HfZr3Sb2As2 (P3m1) was studied in PBEsol, where its unit-cell volume (8 atoms) equals 172.3 Å³.
trigonal Te (P3121) was studied in PET-MAD-S 1.6+D3(BJ) (machine-learned potential), where its volume of the unit cell (3 atoms) equals 104.7 Å³ and its volume per atom equals 34.91 Å³.